{"compound": "Sr3Ag4Al4", "space_group": "Immm", "method": "r2SCAN", "net magnetic moment [μB per formula unit]": 0.00}
{"compound": "LiZrCu4", "space_group": "F-43m", "method": "r2SCAN", "net magnetic moment [μB/formula unit]": 0.00}
{"compound": "Ca2FeN2", "space_group": "C2/m", "method": "r2SCAN", "remark": "not the ground state", "net moment [μB/formula unit]": 2.05}
{"compound": "TaFe4Pd", "space_group": "F-43m", "method": "r2SCAN", "total magnetic moment [μB/formula unit]": 9.11}
{"compound": "In7V8WO32", "space_group": "C2/m", "method": "HSEsol", "remark": "the magnetic order is undecided", "total spin moment per formula unit [μB]": 3.00}
{"compound": "m-lanthanum niobate", "method": "r2SCAN", "net moment [μB/formula unit]": 0.00}
{"compound": "Zr3Si2As4", "space_group": "Pmm2", "method": "r2SCAN", "total magnetic moment [μB/formula unit]": 0.00}
{"compound": "CaU2TeO10", "space_group": "P1", "method": "r2SCAN", "magnetic moment [μB per formula unit]": 0.00}
{"compound": "neptunium antimonide (NpSb)", "space_group": "Fm-3m", "method": "PBEsol", "M_tot [μB per formula unit]": 3.96}
{"compound": "Th2OsN4", "space_group": "I4/mmm", "method": "PBEsol", "M_tot [μB per formula unit]": 0.00}
{"compound": "LaNiInRuO6", "space_group": "C2", "method": "r2SCAN+U", "magnetic moment [μB per formula unit]": 0.00}
{"compound": "TlOs(PO4)2", "space_group": "P-3", "method": "r2SCAN", "net moment per formula unit [μB]": 0.00}
{"compound": "Li2Pd", "space_group": "P-3m1", "method": "r2SCAN", "total magnetic moment [μB/formula unit]": 0.00}
{"compound": "FeNi2", "space_group": "Fmmm", "method": "LAK", "remark": "another spin order may be lower", "net magnetic moment [μB per formula unit]": 4.33}
{"compound": "MnZn", "space_group": "P4/mmm", "method": "optB88-vdW", "remark": "doubtful; another spin order may be lower", "magnetic moment [μB per formula unit]": 2.78}
{"compound": "SiNF", "space_group": "P-3m1", "method": "vdW-DF-cx", "net magnetic moment [μB per formula unit]": 0.00}